First-principles data

When VZn5Ag2 (space group I4/mmm) is calculated with r2SCAN, the net spin moment is 0.15 μ_B/atom. When TlRbLi$_{2}$Te$_{2}$ (space group P4mm) (lattice parameters set to CsRbLi$_{2}$Te$_{2}$ values) is calculated with r2SCAN, the G$_{VRH}$ is 4.84 GPa, the Young's modulus E in the Hill approximation is 12.50 GPa, the elastic stiffness constant C$_{11}$ is 28.23 GPa, the elastic stiffness constant C$_{12}$ is 0.65 GPa and the elastic stiffness constant C$_{13}$ is 5.23 GPa. We ran r2SCAN on Hf2Ni3Al9 (space group C2/c) and found that its mean Bader atomic volume of hafnium is 16.5 Å3, its mean Bader atomic volume of nickel is 24.6 Å3 and its mean Bader atomic volume of aluminum is 11.0 Å3. We ran GW (G0W0 from r2SCAN) on antifluorite lithium telluride and found that its calculated energy band gap is 4.18 eV. We ran r2SCAN on Zn$_{4}$SeTe$_{3}$ (space group R-3m) (lattice parameters set to Sn$_{4}$SeTe$_{3}$ values) and found that its calculated energy band gap is 0.00 eV. We ran r2SCAN+U on Fe$_{2}$GeO$_{5}$ (space group P-1) and found that its effective hole mass parallel to a is 0.81 m_0, its hole effective mass along a direction 11° from [011] is 12 m_0 and its hole effective mass along a direction 9° from [01−1] is 22 m_0. We ran r2SCAN on a dilute Fe solute in D022 TiAl3 (space group I4/mmm) (remark: it replaces Ti; with a chemical potential of -1.72 eV for the replaced atom) and found that its solution energy E$_{sol}$ (elemental solute reference) is -0.29 eV. We ran r2SCAN on Tl2HgSiF6 (space group C2/m) and found that its cell volume per atom is 18.1 Å^3/atom. We ran r2SCAN+rVV10 with HSE06 band edges on an Al dopant on a Zr site (AlZr) in ZrSnF$_{6}$ (space group P2/c) (remark: further charges may be stable) and found that its emission FWHM at 300 K for electron capture in charge state 0 is 0.80 eV. When Hf$_{2}$MoZn (space group P4/mmm) is calculated with r2SCAN, the reflection dip wavelength λ$_{dip}$ is 580 nm and the reflectivity at the dip wavelength is 47 %. When 193Ir Mössbauer spectroscopy of TiRh$_{4}$Ir (space group Cmmm) is calculated with r2SCAN, the isomer shift at Ir nuclei with respect to a metallic Ir absorber is 1.15 mm/s. When Tl$_{2}$SnO$_{3}$ (space group Pnma) is calculated with r2SCAN, the Tl RMS displacement per axis at 0 K is 0.041 Å, the Sn RMS displacement per axis at 0 K is 0.032 Å and the O RMS displacement per axis at 0 K is 0.058 Å. We ran r2SCAN on HfPdAgZn (space group F-43m) and found that its n(Zn 3d) per atom summed over filled states is 10 and its occupied Zn 3d band center relative to the Fermi level is -7.36 eV. When Cs$_{4}$Pa$_{3}$O$_{10}$ (space group I4/mmm) is calculated with r2SCAN, the mean phonon frequency ⟨ω⟩ for Cs atoms is 81 cm-1, the mean phonon frequency ⟨ω⟩ for Pa atoms is 146 cm-1 and the mean phonon frequency ⟨ω⟩ for O atoms is 295 cm-1. We ran HSE06 on Sb on Se's site in Rb2Se2 (space group P-62m) (site 4h at 1/3 2/3 0.2) and found that its (+/0) CTL above the VBM is 0.81 eV, its donor ionization energy (+/0) is 1.07 eV, its acceptor ionization energy (0/-) is 1.71 eV and its (0/-) CTL below the CBM is 0.16 eV. We ran r2SCAN+rVV10 on a Hf$_{2}$S(0001)/In$_{5}$Cl$_{9}$(10-11) junction (remark: this method failed a lab check: work of separation) and found that its W$_{sep}$ is 2.00 J/m2.